MgZnSe2 in Cm | GGA-PBEsol | unit cell volume: 582.8 Å³ | number of atoms in the cell: 24
Li₆FeCl₈ Suzuki phase | r²SCAN | unit cell volume (Z = 4): 1076 Å³
YTi₂Co₂ in I4/mmm | GGA-PBEsol | unit-cell volume (10 atoms): 162.7 Å³
HfZrN₂ in P6̄m2 | LDA | cell volume: 45.41 Å³ | number of formula units Z: 1
barium hafnium sulfide in Pnma | GGA-PBE | volume of the unit cell: 493.4 Å³ | number of formula units Z: 4 | volume per atom: 24.67 Å³
CsCl-type PdLi in Pm-3m | LDA | unit cell volume: 24.20 Å³ | number of atoms in the cell: 2 | volume per atom: 12.10 Å³
Ag₄MgCd₈In₃Se₁₅I in Pm | HSEsol | cell volume V: 892.5 Å³ | number of atoms in the cell: 32
Cs₃KHg₂F₉ in P3̄m1 | r²SCAN | unit cell volume (Z = 1): 299.4 Å³
Cs₂NaYH₆ in Fm3̄m | r²SCAN | volume of the unit cell: 790.4 Å³ | number of formula units Z: 4
VTiCN in P4/mmm | LDA | unit cell volume (4 atoms): 35.65 Å³ | volume per atom: 8.912 Å³
SbTeSe₄ in C2 | rev-vdW-DF2 | cell volume V (Z = 8): 1291 Å³
Cs₂(N₃)Br in P4/mmm | r2SCAN+rVV10 | cell volume V (Z = 1): 166.4 Å³
Sc₂Rh₄Zn₂B in I4/mmm | MACE-MPA-0 (machine-learned potential) | volume of the conventional unit cell (18 atoms): 260.5 Å³
calcium titanium oxide in R3̄ | PET-OMAD-S (machine-learned potential) | cell volume (hexagonal axes, Z = 6): 357.4 Å³
Na₄LiReO₆ in C2/m | r²SCAN | unit cell volume: 271.2 Å³ | number of atoms in the cell: 24 | volume per atom: 11.30 Å³
Sr2GeO4 in I4/mmm | HSE | unit cell volume (14 atoms): 181.6 Å³